[r²SCAN+rVV10 shifted to the HSE06 gap] monoclinic C5H8NO3PS (P21/c, monoclinic): refractive index at long wavelengths = 1.75, electronic permittivity = 3.06, refractive index at 589 nm = 1.79, birefringence at long wavelengths = 0.207, birefringence at 589 nm = 0.227, Abbe number = 29
[r2SCAN] tetragonal Ge2Ti3 (P4/mbm, tetragonal): plasma frequency = 2.22 eV, rms Fermi velocity = 2.16 ×10⁵ m/s, resistivity times mean free path = 23.3 ×10⁻¹⁶ Ω m², lowest plasma frequency = 2.09 eV, highest plasma frequency = 2.28 eV, resistivity times mean free path along best axis = 22.5 ×10⁻¹⁶ Ω m²
[r²SCAN+U] rhombohedral Co3MgNiO8 (R-3m, rhombohedral), at 300 K: lattice thermal conductivity = 20 W/(m K), isotopically pure lattice thermal conductivity = 21 W/(m K), lattice thermal conductivity in 100 nm grains = 12 W/(m K), lattice thermal diffusivity = 7.3 mm²/s, isochoric heat capacity = 2.82 MJ/(m³ K), heat capacity weighted anharmonic linewidth percent of frequency = 0.93
[r2SCAN] L12 Rh3Sc: mean Bader basin volume (Sc) = 9.2 Å³, mean Bader basin volume (Rh) = 16.6 Å³
[DD-RSH-CAM] MgCdSi2P4 (I-4), P vacancy: transition level above valence band (+3/+2) = 0.40 eV, transition level below conduction band (+3/+2) = 1.80 eV, transition level above valence band (+2/+1) = 0.41 eV, transition level below conduction band (+2/+1) = 1.80 eV, transition level above valence band (+1/0) = 1.09 eV, transition level below conduction band (+1/0) = 1.12 eV
[r2SCAN] tetragonal Co4GaTi5 (P4/mmm, tetragonal): formation energy = -0.4 eV per atom
[r²SCAN+U] trigonal F6FeLiMn (P321, trigonal): field gradient Vzz (Mn) = 1.10 ×10²¹ V/m², field gradient's asymmetry (Mn) = 0.25, quadrupole coupling size (Mn) = 8.77 MHz, highest NQR line (Mn) = 2.60 MHz, field gradient Vzz (Fe) = -1.18 ×10²¹ V/m², field gradient's asymmetry (Fe) = 0.41
[r²SCAN+rVV10] RbKTeSe4 (Cm): mean Bader charge (Rb) = 0.79 e, mean Bader charge (K) = 0.82 e, mean Bader charge (Te) = 0.33 e, mean Bader charge (Se) = -0.49 e
[r2SCAN] ZrTi2Ni3PdAs4 (Pm): field gradient Vzz (Zr) = 5.12 ×10²¹ V/m², field gradient's asymmetry (Zr) = 0.96, quadrupole coupling size (Zr) = 21.8 MHz, highest NQR line (Zr) = 5.80 MHz
[r2SCAN] monoclinic Nb2O6Sc (P21/c, monoclinic): net magnetic moment = 0.0 μB per atom
[r2SCAN] tetragonal AuFe4Pt5 (P4/mmm, tetragonal) (remark: metallic, and in good metals electrons carry most of the heat): bulk over shear modulus = 3.16, longitudinal sound speed = 4.31 km/s, transverse sound speed = 2.04 km/s, mean sound speed = 2.29 km/s, Debye temperature = 280 K, minimum lattice thermal conductivity = 0.79 W/(m K)
[r²SCAN+rVV10] rhombohedral Cd4Se5Zn (R3m, rhombohedral), excess electron self-trapped as a small polaron (remark: no self-trapped carrier was found): trapping energy = 0.00 eV
[r2SCAN] monoclinic Ge2O6Sn (C2/c, monoclinic): electronic permittivity by r2SCAN = 3.29
[MACE-MPA-0 (machine-learned potential)] SrZnSi (Pnma): bulk modulus = 50 GPa
[r2SCAN] orthorhombic Mn2Pd (Pmma, orthorhombic): formation energy = -0.3 eV per atom
[r2SCAN] Ca2ZnSi3 (Imm2): mean interband ε2 from 800 to 2500 nm = 13